{"formula": "TiIr3 on top of InGaP2(110)", "xc": "r2SCAN with HSE06 band edges", "remark": "this method failed its lab check", "n-type Schottky barrier height [eV]": 0.64, "p-type Schottky barrier height [eV]": 1.10}
{"formula": "Pm-3m CoGa(110) on Fm-3m SrO(100)", "xc": "r2SCAN+rVV10 with HSE06 band edges", "remark": "this method failed a lab check: a barrier's change between two metals on one substrate", "n-type Schottky barrier height [eV]": 2.90, "p-type Schottky barrier height [eV]": 1.87}
{"formula": "ditungsten boride on top of AlGaN2(0001)", "xc": "r2SCAN with HSE06 band edges", "remark": "this method failed its lab check", "n-type Schottky barrier height [eV]": 1.28, "p-type Schottky barrier height [eV]": 2.90}
{"formula": "CuAu(101) on SnO2(110) (rutile structure)", "xc": "r2SCAN+rVV10 with HSE06 band edges", "n-type Schottky barrier height [eV]": -0.05}
{"formula": "P4/mbm potassium tetrafluoroaluminate (001) covered by Pm-3n tungsten(100)", "xc": "r2SCAN+rVV10 with HSE06 band edges", "remark": "this method failed a lab check: a barrier's change between two metals on one substrate", "n-type Schottky barrier height [eV]": 3.92, "p-type Schottky barrier height [eV]": 5.78}
{"formula": "P63/mcm Y5Ge3(0001) on P21/c Ba2Bi2O5(10-1)", "xc": "r2SCAN+rVV10 with HSE06 band edges", "remark": "this method failed a lab check: a barrier's change between two metals on one substrate", "n-type Schottky barrier height [eV]": 0.06, "p-type Schottky barrier height [eV]": 2.66}
{"formula": "lanthanum monotelluride on top of gallium nitride (0001)", "xc": "r2SCAN with HSE06 band edges", "remark": "this method failed its lab check", "n-type Schottky barrier height [eV]": 0.45, "p-type Schottky barrier height [eV]": 2.70}
{"formula": "copper on top of silicon(110)", "xc": "r2SCAN with HSE06 band edges", "n-type Schottky barrier height [eV]": 0.441, "p-type Schottky barrier height [eV]": 0.678, "lab value": "Cu on Si: Schottky barrier for electrons = 0.71 eV (n-type), Schottky barrier for holes = 0.46 eV (p-type)"}
{"formula": "ScCu2Ga on GaN(0001)", "xc": "r2SCAN with HSE06 band edges", "remark": "this method failed its lab check", "n-type Schottky barrier height [eV]": 1.25, "p-type Schottky barrier height [eV]": 1.90}
{"formula": "Im-3m Ta(110) on 4H SiC(10-10)", "xc": "r2SCAN+rVV10 with HSE06 band edges", "remark": "this method failed a lab check: a barrier's change between two metals on one substrate", "n-type Schottky barrier height [eV]": 1.56, "p-type Schottky barrier height [eV]": 1.58}
{"formula": "C2/c tantalum pentoxide (110) covered by R-3m arsenic(0001)", "xc": "r2SCAN+rVV10 with HSE06 band edges", "remark": "this method failed a lab check: a barrier's change between two metals on one substrate", "n-type Schottky barrier height [eV]": 2.29, "p-type Schottky barrier height [eV]": 2.40}
{"formula": "C2/c lithium orthotantalate (001) covered by P4/mmm SrNb4O6(001)", "xc": "r2SCAN+rVV10 with HSE06 band edges", "remark": "this method failed a lab check: a barrier's change between two metals on one substrate", "n-type Schottky barrier height [eV]": 2.18, "p-type Schottky barrier height [eV]": 3.98}